Calculated properties

Calculations on BeCd4Te5 (I-4) with PBEsol yield an elastic Debye temperature of 183.2 K.